DFT results

According to PBEsol, AgW₄ [I4/mmm] has a cell volume (Z = 2) of 159.9 Å³.

According to PBEsol, Au₂Pd₅Sb [I4/mmm] has a cell volume (16 atoms) of 251.9 Å³.